Simulation summary

[PET-OMAD-S (machine-learned potential)] Y4Cu3Ir (Im-3m): unit cell volume = 316.6 Å³, number of formula units Z = 2
[r2SCAN+rVV10] CdIn4Br6 (R32): unit cell volume (hexagonal axes) = 1165 Å³, number of formula units Z = 3